[DFT (PBEsol)] PtNi2Ti in No. 225: cell volume = 202.7 Å³, number of atoms in the cell = 16
[r2SCAN+D4] Hg2SCN in No. 12: cell volume (20 atoms) = 442.8 Å³
[r2SCAN+rVV10] CuIn5Te8 in C2: unit cell volume = 950.6 Å³, number of atoms in the cell = 28
[r2SCAN+rVV10] C3H9Br3P2 in No. 14: unit cell volume = 920.0 Å³, number of atoms in the cell = 68, volume per atom = 13.53 Å³
[BEEF-vdW] RuZr4 in No. 2: cell volume = 104.3 Å³, number of formula units Z = 1
[HSEsol] Mo3Ta2 in No. 139: unit cell volume = 159.9 Å³, number of formula units Z = 2, volume per atom = 15.99 Å³
[DFT (r2SCAN)] Sm2Mo3O12 in C2/c: unit-cell volume = 950.6 Å³, number of atoms in the cell = 68, volume per atom = 13.98 Å³
[DFT (r2SCAN)] Sb2F7 in No. 11: conventional cell volume = 558.7 Å³, number of atoms in the cell = 36, volume per atom = 15.52 Å³